Simulation summary

Within DFT-r2SCAN, triclinic Ca2MnN3 [P-1] is found to have an electron effective mass for density of states calculations of 4.9 mₑ, an effective density of states in the conduction band at 300 K of 2.7e+20 per cm³, a splitting between the lowest CB and the next like-spin CB of 0.09 eV, a hole effective mass mp* of 2.4 mₑ, a valence-band density-of-states effective mass of 4.3 mₑ and a valence-band effective DOS at 300 K of 2.2e+20 per cm³.
Within r2SCAN+rVV10, monoclinic C13H14ClN [P21] is found to have an electron effective mass for density of states calculations of 4.6 mₑ, an effective density of states in the conduction band at 300 K of 2.5e+20 per cm³, an energy separation to the next conduction band of 0.14 eV, a hole effective mass mp* of 4.2 mₑ, a valence-band density-of-states effective mass of 4.4 mₑ and a valence-band effective DOS at 300 K of 2.3e+20 per cm³.
Within r2SCAN+rVV10, tetragonal Ba8AuBi5 [I-4] is found to have an electron effective mass for density of states calculations of 6.3 mₑ, an effective density of states in the conduction band at 300 K of 3.9e+20 per cm³, an energy separation to the next conduction band of 0.05 eV, a hole effective mass mp* of 1.1 mₑ, a valence-band density-of-states effective mass of 2.5 mₑ and a valence-band effective DOS at 300 K of 1e+20 per cm³.
Within r2SCAN+rVV10, RbNbOCl4 [C2] is found to have an electron effective mass for density of states calculations of 3.5 mₑ, an effective density of states in the conduction band at 300 K of 1.6e+20 per cm³, an energy separation to the next conduction band of 0.62 eV, a hole effective mass mp* of 3.8 mₑ, a valence-band density-of-states effective mass of 11 mₑ and a valence-band effective DOS at 300 K of 9.3e+20 per cm³.
triclinic C14H15NO5 [P1] was studied in r2SCAN+rVV10, where its electron effective mass for density of states calculations equals 9.0 mₑ, its effective density of states in the conduction band at 300 K equals 6.8e+20 per cm³, its energy separation to the next conduction band equals 1.14 eV, its hole effective mass mp* equals 13 mₑ, its valence-band density-of-states effective mass equals 11 mₑ and its valence-band effective DOS at 300 K equals 9.4e+20 per cm³.
Within DFT-r2SCAN, Na2Al2Si3O10·3H2O [Cc] is found to have an electron effective mass for density of states calculations of 0.51 mₑ, an effective density of states in the conduction band at 300 K of 9.1e+18 per cm³, an energy separation to the next conduction band of 1.65 eV, a hole effective mass mp* of 5.6 mₑ, a valence-band density-of-states effective mass of 8.5 mₑ and a valence-band effective DOS at 300 K of 6.2e+20 per cm³.
Within r2SCAN+U+rVV10, monoclinic CsZnTiCl6 [C2] is found to have an electron effective mass for density of states calculations of 18 mₑ, an effective density of states in the conduction band at 300 K of 1.9e+21 per cm³, a splitting between the lowest CB and the next like-spin CB of 0.08 eV, a valence-band density-of-states effective mass of 19 mₑ, a valence-band effective DOS at 300 K of 2e+21 per cm³ and a VB1–VB2 splitting in the spin channel of the VBM of 1.52 eV.
Within r2SCAN+rVV10, monoclinic Ge(NH2)2F2 [C2/m] is found to have an electron effective mass for density of states calculations of 0.43 mₑ, an effective density of states in the conduction band at 300 K of 7.1e+18 per cm³, an energy separation to the next conduction band of 2.48 eV, a hole effective mass mp* of 1.1 mₑ, a valence-band density-of-states effective mass of 6.2 mₑ and a valence-band effective DOS at 300 K of 3.9e+20 per cm³.
orthorhombic ordered Cs1.5Na0.5Se [Ibam] was studied in r2SCAN+rVV10, where its electron effective mass for density of states calculations equals 0.32 mₑ, its effective density of states in the conduction band at 300 K equals 4.5e+18 per cm³, its energy separation to the next conduction band equals 0.60 eV, its hole effective mass mp* equals 3.4 mₑ, its valence-band density-of-states effective mass equals 6.2 mₑ and its valence-band effective DOS at 300 K equals 3.9e+20 per cm³.
tetragonal Cu15Nb2V3Se20 [P-42m] was studied in DFT-r2SCAN, where its electron effective mass for density of states calculations equals 2.4 mₑ, its effective density of states in the conduction band at 300 K equals 9.4e+19 per cm³, its energy separation to the next conduction band equals 0.03 eV, its hole effective mass mp* equals 0.91 mₑ, its valence-band density-of-states effective mass equals 1.3 mₑ and its valence-band effective DOS at 300 K equals 3.6e+19 per cm³.
Within r2SCAN+rVV10, C12H18 [P-1] is found to have an electron effective mass for density of states calculations of 3.9 mₑ, an effective density of states in the conduction band at 300 K of 1.9e+20 per cm³, an energy separation to the next conduction band of 0.10 eV, a hole effective mass mp* of 1.9 mₑ, a valence-band density-of-states effective mass of 3.3 mₑ and a valence-band effective DOS at 300 K of 1.5e+20 per cm³.
monoclinic C15H16O4 [P21] was studied in r2SCAN+rVV10, where its electron effective mass for density of states calculations equals 9.5 mₑ, its effective density of states in the conduction band at 300 K equals 7.4e+20 per cm³, its energy separation to the next conduction band equals 0.00 eV, its hole effective mass mp* equals 2.9 mₑ, its valence-band density-of-states effective mass equals 5.4 mₑ and its valence-band effective DOS at 300 K equals 3.2e+20 per cm³.
monoclinic K3Sr2PuO6 [C2/m] was studied in DFT-r2SCAN, where its electron effective mass for density of states calculations equals 30 mₑ, its effective density of states in the conduction band at 300 K equals 4e+21 per cm³, its splitting between the lowest CB and the next like-spin CB equals 0.39 eV, its hole effective mass mp* equals 14 mₑ, its valence-band density-of-states effective mass equals 15 mₑ and its valence-band effective DOS at 300 K equals 1.5e+21 per cm³.
spinel Y2MgTe4 was studied in r2SCAN+rVV10, where its electron effective mass for density of states calculations equals 0.33 mₑ, its effective density of states in the conduction band at 300 K equals 4.8e+18 per cm³, its energy separation to the next conduction band equals 0.59 eV, its hole effective mass mp* equals 0.69 mₑ, its valence-band density-of-states effective mass equals 1.6 mₑ and its valence-band effective DOS at 300 K equals 4.9e+19 per cm³.
Within DFT-r2SCAN, rhombohedral Ag3AuS2 [R32] is found to have an electron effective mass for density of states calculations of 1.3 mₑ, an effective density of states in the conduction band at 300 K of 3.7e+19 per cm³, an energy separation to the next conduction band of 0.36 eV, a hole effective mass mp* of 0.90 mₑ, a valence-band density-of-states effective mass of 1.6 mₑ and a valence-band effective DOS at 300 K of 4.9e+19 per cm³.
Within DFT-r2SCAN, monoclinic K2Pt(NO2)3Cl3 [P21/m] is found to have an electron effective mass for density of states calculations of 4.7 mₑ, an effective density of states in the conduction band at 300 K of 2.5e+20 per cm³, an energy separation to the next conduction band of 0.00 eV, a hole effective mass mp* of 15 mₑ, a valence-band density-of-states effective mass of 19 mₑ and a valence-band effective DOS at 300 K of 2e+21 per cm³.
Within r2SCAN+rVV10, K4(O2)Br3 [C2/c] is found to have an electron effective mass for density of states calculations of 18 mₑ, an effective density of states in the conduction band at 300 K of 1.9e+21 per cm³, a splitting between the lowest CB and the next like-spin CB of 0.00 eV, a ΔE from CBM to opposite-spin CBM of 2.34 eV, a valence-band density-of-states effective mass of 17 mₑ and a valence-band effective DOS at 300 K of 1.7e+21 per cm³.
Within r2SCAN+U, cubic K2CaNiF6 [Fm-3m] is found to have an electron effective mass for density of states calculations of 46 mₑ, an effective density of states in the conduction band at 300 K of 7.9e+21 per cm³, a splitting between the lowest CB and the next like-spin CB of 0.00 eV, a hole effective mass mp* of 30 mₑ, a valence-band density-of-states effective mass of 36 mₑ and a valence-band effective DOS at 300 K of 5.5e+21 per cm³.
Within r2SCAN+rVV10, rhombohedral KPrTe2 [R-3m] is found to have an electron effective mass for density of states calculations of 1.3 mₑ, an effective density of states in the conduction band at 300 K of 3.6e+19 per cm³, an energy separation to the next conduction band of 1.98 eV, a hole effective mass mp* of 0.55 mₑ, a valence-band density-of-states effective mass of 1.0 mₑ and a valence-band effective DOS at 300 K of 2.6e+19 per cm³.
Within DFT-r2SCAN, SrPb2Br6·5H2O [C2/c] is found to have an electron effective mass for density of states calculations of 2.3 mₑ, an effective density of states in the conduction band at 300 K of 9e+19 per cm³, an energy separation to the next conduction band of 0.18 eV, a hole effective mass mp* of 6.1 mₑ, a valence-band density-of-states effective mass of 8.5 mₑ and a valence-band effective DOS at 300 K of 6.3e+20 per cm³.
Within r2SCAN+rVV10, Cs3Tl2Cl9 [R-3c] is found to have an electron effective mass for density of states calculations of 0.67 mₑ, an effective density of states in the conduction band at 300 K of 1.4e+19 per cm³, an energy separation to the next conduction band of 0.24 eV, a hole effective mass mp* of 2.2 mₑ, a valence-band density-of-states effective mass of 7.1 mₑ and a valence-band effective DOS at 300 K of 4.8e+20 per cm³.
monoclinic InTa3(PO4)6 [Pc] was studied in DFT-r2SCAN, where its electron effective mass for density of states calculations equals 6.7 mₑ, its effective density of states in the conduction band at 300 K equals 4.4e+20 per cm³, its energy separation to the next conduction band equals 0.00 eV, its hole effective mass mp* equals 19 mₑ, its valence-band density-of-states effective mass equals 11 mₑ and its valence-band effective DOS at 300 K equals 9.7e+20 per cm³.
Within DFT-r2SCAN, orthorhombic YAgZrS4 [Imma] is found to have an electron effective mass for density of states calculations of 0.43 mₑ, an effective density of states in the conduction band at 300 K of 7.1e+18 per cm³, an energy separation to the next conduction band of 0.26 eV, a hole effective mass mp* of 0.57 mₑ, a valence-band density-of-states effective mass of 0.75 mₑ and a valence-band effective DOS at 300 K of 1.6e+19 per cm³.
Within r2SCAN+U, Li4MnSi2O7 [Cc] is found to have an electron effective mass for density of states calculations of 0.34 mₑ, an effective density of states in the conduction band at 300 K of 5e+18 per cm³, a splitting between the lowest CB and the next like-spin CB of 1.83 eV, a ΔE from CBM to opposite-spin CBM of 0.49 eV, a hole effective mass mp* of 11 mₑ and a valence-band density-of-states effective mass of 7.7 mₑ.